When In₄Pd₄Ca₃ in Immm is calculated with r2SCAN meta-GGA, the cell volume V is 491.7 Å³ and the number of formula units Z is 2. We ran GGA-PBEsol on hexagonal niobium diboride and found that its cell volume V (Z = 1) is 27.27 Å³ and its volume per atom is 9.089 Å³. We ran WC on InGaN2 in P-4m2 and found that its cell volume V is 54.35 Å³ and its number of atoms in the cell is 4. We ran r2SCAN+rVV10 on Rb2ZrOCl4 in P4/mmm and found that its cell volume V is 223.9 Å³, its number of formula units Z is 1 and its volume per atom is 27.99 Å³. When B2 CuPd in Pm3̄m is calculated with HSE06 hybrid DFT, the cell volume V is 27.05 Å³ and the number of atoms in the cell is 2. We ran PET-MAD-S 1.6+D3(BJ) (machine-learned potential) on PtPdRb₄C₄ in C2/m and found that its cell volume V is 508.8 Å³, its number of atoms in the cell is 20 and its volume per atom is 25.44 Å³. We ran r2SCAN meta-GGA on ZnZr₅ in C2/m and found that its cell volume V (12 atoms) is 257.3 Å³. When ZnSi₂Bi₂ in P1 is calculated with r2SCAN+rVV10, the cell volume V (Z = 16) is 1972 Å³. We ran r2SCAN meta-GGA on CeLaAsO₂ in I4mm and found that its cell volume V (Z = 2) is 192.6 Å³. We ran r2SCAN meta-GGA on Ni₃Sc₂Si in P6₃/mmc and found that its cell volume V (12 atoms) is 163.4 Å³ and its volume per atom is 13.62 Å³. We ran r2SCAN+rVV10 on Be₄Mg₃Te₇ in P2₁ and found that its cell volume V is 747.0 Å³, its number of atoms in the cell is 28 and its volume per atom is 26.68 Å³. When AgNi₃ in Pmm2 is calculated with GGA-PBEsol, the cell volume V is 48.17 Å³, the number of formula units Z is 1 and the volume per atom is 12.04 Å³.